{"formula": "monoclinic Ag3PdBr2Cl6", "sg": "C2/m", "xc": "DFT-r2SCAN", "E_f [eV per atom]": -0.5}
{"formula": "triclinic CaSi2B2O8 (0 0 1)", "sg": "P-1", "case": "terminated by O over 2 O, from the bulk band edges", "xc": "DFT-HSE06", "surface ionization potential [eV]": 9.0}
{"formula": "tetragonal SrAuAl6", "sg": "P4/mmm", "xc": "DFT-r2SCAN", "DOS at E_F with SOC [per eV per atom]": 0.20}
{"formula": "NbFe3Ga2", "sg": "C2/m", "xc": "DFT-r2SCAN", "net magnetization [μ_B/atom]": 0.0}
{"formula": "rhombohedral CdGaPS", "sg": "R3m", "xc": "AMSET without the carriers' screening of phonons (r²SCAN's bands fitted to HSE06's, with spin-orbit coupling)", "relative contribution of polar optical phonons to electron scattering in the pure crystal at 900 K [%]": 93, "best-to-worst-axis S²σ ratio at 900 K from AMSET, at the electron concentration that maximizes the best-axis S²σ": 1.3, "peak n-type thermoelectric power factor S²σ at 900 K along the most favorable axis, from AMSET [μW/(cm K²)]": 10.4, "electrical conductivity at an electron concentration of 10¹⁹ cm⁻³ and 900 K (AMSET) [S/cm]": 140, "AMSET carrier mobility at an n-type doping level of 10¹⁹ cm⁻³ and T = 900 K [cm² V⁻¹ s⁻¹]": 88}
{"formula": "cubic Mg6TiO8", "sg": "Fm-3m", "case": "O(i) center", "xc": "r²SCAN with HSE06 band edges", "number of unpaired electrons in the +3 charge state": 1, "number of unpaired electrons in the +2 charge state": 0.00, "number of unpaired electrons in the +1 charge state": 1, "number of unpaired electrons in the 0 charge state": 0.00, "number of unpaired electrons in the -1 charge state": 1, "number of unpaired electrons in the -2 charge state": 0.00}
{"formula": "rhombohedral Y3ScO6", "sg": "R-3", "xc": "DFT-r2SCAN", "a-axis CTE at 300 K [ppm/K]": 7.2, "α_b (300 K) [ppm/K]": 7.2, "α_c(300 K) [ppm/K]": 5.1}
{"formula": "tetragonal VIrPtZn", "sg": "P4mm", "xc": "r²SCAN+SOC", "local orbital moment on V for spin quantisation along the c axis [Bohr magnetons]": 0.053, "local orbital moment on Pt for spin quantisation along the c axis [Bohr magnetons]": 0.009, "orbital moment of Pt for a-axis magnetisation [Bohr magnetons]": 0.012}
{"formula": "tetragonal Sr2MgPd4Sn3", "sg": "P-4m2", "xc": "DFT-r2SCAN", "imaginary dielectric function ε_2 (interband only) at 0.5 eV": 67, "imaginary dielectric function ε_2 (interband only) at 0.75 eV": 44, "imaginary dielectric function ε_2 (interband only) at 1 eV": 27, "imaginary dielectric function ε_2 (interband only) at 1.25 eV": 21, "imaginary dielectric function ε_2 (interband only) at 1.5 eV": 15, "imaginary dielectric function ε_2 (interband only) at 2 eV": 8.0}
{"formula": "tetragonal Pt2AgAu", "sg": "P4mm", "xc": "DFT-r2SCAN", "d_NN(Pt–Pt) [Å]": 2.79, "d_NN(Ag–Ag) [Å]": 2.80, "d_NN(Au–Au) [Å]": 2.80}
{"formula": "Mn2CoZn", "case": "(110) film, about 8 Å thick, with Hg for the outermost Zn", "xc": "DFT-PBEsol", "remark": "doubtful", "mean nearest-neighbour distance [Å]": 2.411, "thickness excluding van der Waals radii [Å]": 8.066, "minimum distance d_min from a substitution site to any atom in the rest of the slab [Å]": 2.663}
{"formula": "monoclinic hafnium oxide", "sg": "P21/c", "case": "nearest-neighbor S(O)–O(i) pair", "xc": "DFT-HSE06", "remark": "S_O–O_i(0) has rearranged away from the named sites", "transition level ε(−2/0) measured from the VBM [eV]": 3.19, "transition level ε(−2/0) measured down from the CBM [eV]": 2.50}